{"compound": "Ge₃₂SbSe₃₁", "space_group": "Pm3̄m, #221", "method": "r2SCAN", "volume [Å³ per atom]": 22.2}
{"compound": "thallium molybdenum bromide Tl₂MoBr₆", "space_group": "I4/m, #87", "method": "HSE06", "calculated least direct gap [eV]": 1.32}
{"compound": "W-Ni-Rh compound WNi₂Rh", "space_group": "I4̄m2, #119", "method": "r2SCAN", "plasma frequency [eV]": 4.49, "rms Fermi velocity [×10⁵ m/s]": 3.91, "resistivity times mean free path [×10⁻¹⁶ Ω m²]": 10.1, "lowest plasma frequency [eV]": 4.46, "highest plasma frequency [eV]": 4.50, "resistivity times mean free path along best axis [×10⁻¹⁶ Ω m²]": 10.1}
{"compound": "Sr6PtAu5", "space_group": "Cmmm", "method": "r2SCAN", "wavelength (dip in reflectance) [nm]": 620, "reflectance (dip in reflectance) [%]": 29}
{"compound": "Co-Ni-Ir-Al compound CoNi₂IrAl₄", "space_group": "R3̄m, #166", "method": "r2SCAN", "volume [Å³ per atom]": 12.3}
{"compound": "CaLa3Rh4O14", "space_group": "Pmna", "system": "(100) surface", "method": "r2SCAN", "surface energy [J/m²]": 1.20}
{"compound": "Zr-Ni-Co compound Zr₄NiCo", "space_group": "I422, #97", "method": "EAM (force field)", "lowest optical phonon at the zone centre (negative if imaginary) [cm⁻¹]": 98.87}
{"compound": "C4H8BNaO4", "space_group": "C2/c", "method": "r2SCAN+rVV10", "elastic constant (C44) [GPa]": 7.5, "elastic constant (C55) [GPa]": 11.3, "elastic constant (C66) [GPa]": 10.2, "elastic constant (C15) [GPa]": 0.7, "elastic constant (C25) [GPa]": -6.5, "elastic constant (C35) [GPa]": -8.0}